crystal	space group	functional	volume of the conventional unit cell [Å³]	number of atoms in the cell
Au₂ZnGeSe₄	I4̄2m	DFT-HSE06	395.9	16